DFT results

r2SCAN meta-GGA gives CuLa₂PN (P2₁/m, #11) a field gradient Vzz (N) of 1.33 ×10²¹ V/m², a field gradient's asymmetry (N) of 0.48, a quadrupole coupling size (N) of 0.657 MHz and a highest NQR line (N) of 0.573 MHz.
r2SCAN meta-GGA predicts that RbKOHCl (P2₁/m, #11) has a field gradient Vzz (H) of 4.62 ×10²¹ V/m², a field gradient's asymmetry (H) of 0.01, a quadrupole coupling size (H) of 0.320 MHz, a highest NQR line (H) of 0.240 MHz, a field gradient Vzz (Cl) of -0.52 ×10²¹ V/m² and a field gradient's asymmetry (Cl) of 0.48.
r2SCAN meta-GGA predicts that AlY₄Te (Pnma, #62) has a field gradient Vzz (Al) of -1.41 ×10²¹ V/m², a field gradient's asymmetry (Al) of 0.74, a quadrupole coupling size (Al) of 5.01 MHz, a highest NQR line (Al) of 1.38 MHz, a field gradient Vzz (Te) of -5.72 ×10²¹ V/m² and a field gradient's asymmetry (Te) of 0.41.
r2SCAN+rVV10 predicts that Ba₃GeTe₄ (Pmn2₁, #31) has a field gradient Vzz (Ge) of 10.6 ×10²¹ V/m², a field gradient's asymmetry (Ge) of 0.16, a quadrupole coupling size (Ge) of 50.3 MHz and a highest NQR line (Ge) of 8.37 MHz.
r2SCAN meta-GGA predicts that PaNaGeO₅ (C2/c, #15) has a field gradient Vzz (Na) of 1.43 ×10²¹ V/m², a field gradient's asymmetry (Na) of 0.89, a quadrupole coupling size (Na) of 3.60 MHz, a highest NQR line (Na) of 2.02 MHz, a field gradient Vzz (Pa) of -15.6 ×10²¹ V/m² and a field gradient's asymmetry (Pa) of 0.41.
r2SCAN+rVV10 gives BaRhB (P4/nmm) a field gradient Vzz (Rh) of 10.1 ×10²¹ V/m², a field gradient's asymmetry (Rh) of 0.00, a field gradient Vzz (B) of 0.74 ×10²¹ V/m², a field gradient's asymmetry (B) of 0.00 and a quadrupole coupling size (B) of 0.722 MHz.
r2SCAN meta-GGA predicts that Ag₅PO₄Se (P4/nmm, #129) has a field gradient Vzz (P) of -0.108 ×10²¹ V/m², a field gradient's asymmetry (P) of 0.00, a field gradient Vzz (O) of 7.53 ×10²¹ V/m², a field gradient's asymmetry (O) of 0.11, a quadrupole coupling size (O) of 4.66 MHz and a highest NQR line (O) of 1.40 MHz.
r2SCAN+rVV10 gives BeCs₂Br₄ (P2₁/m, #11) a field gradient Vzz (Be) of 0.12 ×10²¹ V/m², a field gradient's asymmetry (Be) of 0.28, a quadrupole coupling size (Be) of 0.154 MHz and a highest NQR line (Be) of 0.078 MHz.
r2SCAN meta-GGA gives YGeS (I4/mmm, #139) a field gradient Vzz (Y) of 2.59 ×10²¹ V/m², a field gradient's asymmetry (Y) of 0.00, a field gradient Vzz (Ge) of -14.2 ×10²¹ V/m², a field gradient's asymmetry (Ge) of 0.32, a quadrupole coupling size (Ge) of 67.4 MHz and a highest NQR line (Ge) of 11.1 MHz.
r2SCAN+rVV10 predicts that PtBa₈S₃I₄ (R-3m, #166) has a field gradient Vzz (S) of -1.25 ×10²¹ V/m², a field gradient's asymmetry (S) of 0.27, a quadrupole coupling size (S) of 2.09 MHz and a highest NQR line (S) of 1.06 MHz.
r2SCAN meta-GGA predicts that Zr5PdSb3 (P63/mcm) has a field gradient Vzz (Pd) of 1.02 ×10²¹ V/m², a field gradient's asymmetry (Pd) of 0.00, a quadrupole coupling size (Pd) of 16.4 MHz, a highest NQR line (Pd) of 4.91 MHz, a field gradient Vzz (Sb) of 3.42 ×10²¹ V/m² and a field gradient's asymmetry (Sb) of 0.31.
r2SCAN meta-GGA gives CsRb2AsF6 (P21/c) a field gradient Vzz (Cs) of -7.42 ×10²¹ V/m², a field gradient's asymmetry (Cs) of 0.42, a quadrupole coupling size (Cs) of 0.616 MHz, a highest NQR line (Cs) of 0.130 MHz, a field gradient Vzz (Rb) of 3.28 ×10²¹ V/m² and a field gradient's asymmetry (Rb) of 0.95.